DFT results

Q: What does r2SCAN give for SrAlSn (P3m1)?
A: The net moment is 0.00 μB per formula unit.

Q: What does r2SCAN give for BaPtSi3 (No. 107)?
A: The net moment is 0.00 μB per formula unit.

Q: What does r2SCANh give for TaBO4 (No. 88)?
A: The net moment is 0.00 μB per formula unit.

Q: What does r2SCAN give for MnRuSn4 (I422) (remark: other calculations of this phase find no net moment)?
A: The net moment is 3.34 μB per formula unit.

Q: What does r2SCAN give for LiHf8Ti16C16S12 (No. 160) (remark: the magnetic order is undecided)?
A: The net moment is 0.00 μB per formula unit.

Q: What does r2SCAN give for NbCu (No. 129)?
A: The net moment is 0.00 μB per formula unit.

Q: What does r2SCAN+rVV10 give for Mg3Se2S (No. 119)?
A: The net moment is 0.00 μB per formula unit.

Q: What does r2SCAN give for BaEu2(BO3)2 (No. 5)?
A: The net moment is 14.00 μB per formula unit.

Task: estimate the r2SCAN+rVV10 result for Y2SiBr2 (R-3m).
Answer: net moment 0.00 μB per formula unit

Task: estimate the r2SCAN result for LaNiAl4 (No. 51).
Answer: net moment 0.00 μB per formula unit

Task: estimate the HSEsol result for Li6TeS2 (I4/mmm).
Answer: net moment 0.00 μB per formula unit

Task: estimate the r2SCAN result for Sr2FeSi2O7 (No. 113).
Answer: net moment 0.00 μB per formula unit

Q: What does r2SCAN give for CaGd3Tb4N8 (No. 166) (remark: 4f moments left out)?
A: The net moment is 20.02 μB per formula unit.

Q: What does r2SCAN give for Ti4VC2N3 (Immm)?
A: The net moment is 0.00 μB per formula unit.

Task: estimate the PBE+U result for Ca2Ag3VO6 (No. 70).
Answer: net moment 0.00 μB per formula unit

Task: estimate the HSE06+D3 result for GaAl3Sb4 (No. 31).
Answer: net moment 0.00 μB per formula unit

Task: estimate the r2SCAN result for Mg2BN2H (No. 12).
Answer: net moment 0.00 μB per formula unit

Task: estimate the r2SCAN+rVV10 result for RbNi2Se3 (No. 166).
Answer: net moment 0.00 μB per formula unit

Q: What does PBE give for WAs (No. 129)?
A: The net moment is 0.00 μB per formula unit.

Q: What does r2SCAN+rVV10 give for Si2(CN2)N2 (Aea2)?
A: The net moment is 0.00 μB per formula unit.

Q: What does r2SCAN give for VCr3Al2C2 (No. 156)?
A: The net moment is 0.00 μB per formula unit.

Q: What does r2SCAN give for LaFe5As3 (No. 11)?
A: The net moment is 14.16 μB per formula unit.

Task: estimate the r2SCAN result for Rb3Pt4In3 (No. 65).
Answer: net moment 0.00 μB per formula unit

Q: What does LDA give for TiFeS2 (No. 164)?
A: The net moment is 2.00 μB per formula unit.

Q: What does r2SCAN+U give for NiAs2O4 (No. 135)?
A: The net moment is 0.00 μB per formula unit.

Q: What does rev-vdW-DF2 give for FeMn (No. 221) (remark: other calculations of this phase find no net moment)?
A: The net moment is 3.03 μB per formula unit.

Task: estimate the r2SCAN+rVV10 result for Fe3Sn (No. 223) (remark: another spin order may be lower).
Answer: net moment 8.10 μB per formula unit

Task: estimate the r2SCAN result for Mg32Pt17 (P-4m2).
Answer: net moment 0.00 μB per formula unit

Task: estimate the r2SCAN result for CaMgS2 (No. 51).
Answer: net moment 0.00 μB per formula unit

Task: estimate the HISS result for Co3Cu3Sn2 (No. 47) (remark: doubtful; another spin order may be lower).
Answer: net moment 5.02 μB per formula unit

Q: What does r2SCAN give for LaTaN3 (P21/c)?
A: The net moment is 0.00 μB per formula unit.

Task: estimate the r2SCAN result for LaSnF (No. 129).
Answer: net moment 0.00 μB per formula unit